| Compound | Symmetry | Theory | Valence-band spin splitting Δv [meV] | k-linear spin-splitting coefficient of the valence band [eV Å] | Energy separation of the spin-split conduction bands [meV] | Conduction-band spin-splitting coefficient α [eV Å] |
|---|---|---|---|---|---|---|
| Sr2LiNH2 | Pnma | r2SCAN+SOC | 0.00 | 0.00 | 0.00 | 0.00 |
| AuAlS2 | R-3m | r2SCAN+SOC | 0.00 | 0.00 | 0.00 | 0.00 |
| Y6O5F8 | P2_1/c | r2SCAN+SOC | 0.00 | 0.00 | 0.00 | 0.00 |
| Sc2TlIO8 | Cmmm | r2SCAN+SOC | 0.00 | 0.00 | 0.00 | 0.00 |